Br8 Cs1 Ga2 Pa1 (P-1)
functional: r2SCAN+rVV10
volume: 35.5 Å3/atom

Hf1 Mo1 N2 (Pnma)
functional: r2SCAN
volume: 10.8 Å3/atom